Simulation summary

Q: What does MACE-MPA-0 (machine-learned potential) give for a neutral Ge-on-Si antisite in GeSiO4 [Cmmm] (24-atom cell, from the pure elements)?
A: The formation enthalpy is 3.03 eV.

Q: What does PBE+D3(BJ) give for a neutral Ga_Se center (site 1 of 2) in 3R-GaSe (52-atom simulation cell, Se-rich chemical potentials)?
A: The formation enthalpy is 4.23 eV.

Q: What does DFT-PBE give for a neutral Al vacancy (site 2 of 4) in TiTaAl4 [Amm2] (36-atom cell, from the pure elements)?
A: The formation enthalpy is 1.59 eV.

Task: estimate the DFT-PBE result for a neutral Vac_Si center (site 2 of 4) in CoNiSi4 [P-1, No. 2] (36-atom simulation cell, with respect to the elemental phases) (remark: doubtful: it includes the strain energy of another functional's geometry).
Answer: formation enthalpy 1.94 eV